Q: What does PBEsol+DMFT give for Zr₂Ti₃Ir (R-3m, No. 166)?
A: The electronic heat capacity coefficient γ is 14.832 mJ/(mol K²).

Q: What does r²SCAN give for Ti2Pt (I4/mmm)?
A: The energy above hull is 53 meV/atom, the cohesive energy is 5.77 eV/atom, the states at Fermi level is 0.52 per eV per atom, the unenhanced Sommerfeld coefficient is 3.66 mJ/(mol K²), the density is 10.15 g/cm³ and the formation energy with spin-orbit coupling is -0.751 eV/atom.

Task: estimate the PBEsol+DMFT result for Nb₂B₃ (Cmcm, No. 63).
Answer: electronic heat capacity coefficient γ 3.500 mJ/(mol K²)

Q: What does r²SCAN give for Ti₈PdSn₂ (C2/m, No. 12)?
A: The energy above hull is 64 meV/atom, the cohesive energy is 4.68 eV/atom, the states at Fermi level is 0.86 per eV per atom, the unenhanced Sommerfeld coefficient is 22.2 mJ/(mol K²), the density is 6.21 g/cm³ and the formation energy with spin-orbit coupling is -0.309 eV/atom.